## TlMn3Br8 [R-3m]
r2SCAN+U+rVV10 results
atomic volume: 28.5 Å³/atom

## Zn2CdBeS4 [R3m, No. 160]
SevenNet-0 (machine-learned potential) results
bulk modulus B_0: 68 GPa

## Na3K2P3O10 [C2/c, No. 15]
DFT (r2SCAN) results
frequency of the strongest IR mode: 878 cm-1
integrated molar absorption coefficient of the strongest IR band: 1533 km/mol
total integrated IR intensity: 7999 km/mol
largest ω_LO among the polar modes: 1240 cm-1

## GaInS3 [Cmc21, No. 36], point defect Ga_In
r2SCAN+rVV10 with HSE06 band edges results
E_ZPL (electron capture, initial charge +1): 2.52 eV
relaxation energy for electron capture in charge state +1: 0.57 eV
mean energy of the phonons coupled to electron capture by a center of charge +1: 24 meV
lower bound on the HR factor for electron capture at charge +1: 24.2
classical energy barrier to non-radiative electron capture by the defect in charge state +1: 1.65 eV
peak emission energy E_em for electron capture at charge +1 (if radiative): 1.95 eV

## C14H20N2O2 [P21/c]
r2SCAN+rVV10 results
mean C Bader volume: 8.6 Å^3
mean H Bader volume: 6.5 Å^3
mean O Bader volume: 13.0 Å^3
mean N Bader volume: 11.8 Å^3

## TiGa4O8 [C2/m, No. 12], point defect V_Ga, crystallographic site 4i, (x, y, z) = (0.46, 0, 0.29)
r2SCAN with HSE06 band edges results
charge-state transition level (2−/3−) referenced to the VBM: 1.51 eV
charge-state transition level (2−/3−) under the CBM: 2.75 eV

## hexagonal TaSi2
DFT (r2SCAN) results
ΔE_f: -0.46 eV/atom
lab value: formation enthalpy = -27.9 kcal/mol (298 K)

## Rh3Mg2Si [R-3m, No. 166], (10-11) surface plane
DFT (r2SCAN) results
surface energy σ: 1.59 J/m²

## Ta3B2S3 [P3m1, No. 156]
DFT (r2SCAN) results
calculated bandgap energy: 0.00 eV

## CaCePaO5F [Cm]
DFT (r2SCAN) results
atomic volume: 13.3 Å³/atom

## NiTi2Zr [Cmcm, No. 63]
DFT (r2SCAN) results
ΔE_f: -0.19 eV/atom

## ordered Ba2ZnAs1.5P0.5 [Cm, No. 8]
hybrid DFT (HSE06) results
calculated bandgap energy: 1.23 eV

## In2ZnSeS3 [P2/m, No. 10]
an optimally tuned hybrid (PBE-based, with a spin-orbit correction) results
offset of the lowest direct gap above the band gap, calculated with the optimally tuned hybrid: 0.02 eV

## MgTi2O5 [P21]
DFT (r2SCAN) results
maximum longitudinal piezoelectric modulus e: 0.25 C/m²
longitudinal piezoelectric d constant maximised over direction: 1.1 pC/N
largest shear component of the piezoelectric strain tensor: 3.0 pC/N
magnitude of d_h: 0.6 pC/N
maximum longitudinal g coefficient: 5.0 mV m/N
square of the maximum thickness-mode electromechanical coupling factor: 0.1 %

## Mg5Si3 [I4/mcm, No. 140]
DFT (r2SCAN) results
N_3p(E_F) of Si in states/(eV·Si atom): 0.48

## In2AgTlCl8 [R-3, No. 148]
r2SCAN+rVV10 results
⟨q_Bader⟩(Tl): 0.82 e
⟨q_Bader⟩(Ag): 0.65 e
⟨q_Bader⟩(In): 1.66 e
⟨q_Bader⟩(Cl): -0.60 e

## Cu5Te2F [P1, No. 1]
r2SCAN+rVV10 results
theoretical density: 7.20 g cm⁻³
energy above the lowest-energy combination of other phases: 34 meV/atom
E_coh: 3.68 eV/atom
electronic DOS g(E_F): 0.21 per eV per atom

## SnCuScS3 [P21/m, No. 11]
DFT (r2SCAN) results
lowest optical-branch frequency at the BZ center (negative for an imaginary mode): 51.12 cm-1
average ε_∞: 9.944
static refractive index n(0) averaged over directions: 3.153

## LiNbO3-type ULiO3
r2SCAN+U results
principal EFG component V_zz at the Li site: 0.26 ×10²¹ V/m²
electric field gradient asymmetry η at the lithium nucleus: 0.00
magnitude of the Li quadrupole coupling constant: 0.252 MHz
max. NQR freq. (Li): 0.126 MHz
principal EFG component V_zz at the O site: 1.51 ×10²¹ V/m²
electric field gradient asymmetry η at the oxygen nucleus: 0.47

## YPt3Ga2 [P63/mmc]
DFT (r2SCAN) results
bulk modulus B_0: 153 GPa

## monolayer PtSe2 on TaSe2
r2SCAN+rVV10 results
work per unit area to rigidly separate the interface: 0.294 J/m²
interfacial spacing: 3.317 Å
contact work function: 5.586 eV
vacuum level shift on adding the 2D layer: -0.193 eV

## CuAg5 [P-3m1, No. 164]
EAM (force field) results
bulk modulus B_0: 109 GPa

## AgGdTe2 [P-421m, No. 113]
r2SCAN+rVV10 results
VB1–VB2 splitting in the spin channel of the VBM: 0.18 eV

## Sn6Au3Ni2Co [C2/m, No. 12], (100) surface plane, 19.0-Å-thick slab
r2SCAN+rVV10 results
workfunction: 4.71 eV

## Li2GeO3 [Cmc21, No. 36]
DFT (r2SCAN) results
magnitude of the Ge quadrupole coupling constant: 58.6 MHz
max. NQR freq. (Ge): 9.40 MHz

## In2AgMg [R-3m, No. 166]
DFT (r2SCAN) results
mean Mg Bader volume: 8.6 Å^3
mean Ag Bader volume: 20.9 Å^3
mean In Bader volume: 29.2 Å^3

## Pd4Li3Ge [I4/mmm, No. 139]
DFT (r2SCAN) results
occupation n_4d per Pd atom: 9.5
band center ε_4d − E_F of occupied Pd states: -3.21 eV
occupation n_4s per Ge atom: 1.4
band center ε_4s − E_F of occupied Ge states: -9.44 eV
occupation n_4p per Ge atom: 2.9
band center ε_4p − E_F of occupied Ge states: -4.24 eV

## UH2Br [R-3m, No. 166]
r2SCAN+rVV10 results
energy of exfoliation: 15.6 meV/Å²
per-atom exfoliation energy: 25 meV/atom
single-layer ionization energy (IE): 4.15 eV

## PuNpO6Br2 [C2/m, No. 12]
DFT (r2SCAN) results
minimum Pu–O interatomic distance: 1.73 Å
minimum Np–O interatomic distance: 1.87 Å
distance between nearest bromine atoms: 2.85 Å

## SnAg2CaS4 [I222, No. 23]
DFT (r2SCAN) results
effective hole mass along the crystallographic c axis: 0.28 m₀
hole effective mass along the a axis: 0.49 m₀
m*_h,b: 1.4 m₀

## TlNaSO4 [P31c, No. 159]
DFT (r2SCAN) results
mean Na Bader volume: 9.1 Å^3
mean Tl Bader volume: 32.0 Å^3
mean S Bader volume: 3.6 Å^3
mean O Bader volume: 17.8 Å^3

## In2BaSb4 [Pnma, No. 62], temperature: 900, bands: hse06, carriers: holes, doping: 19
phonons at Γ and the response to a field (r2SCAN) results
static permittivity entered in the AMSET transport calculation: 34.3
effective polar optical phonon energy: 14 meV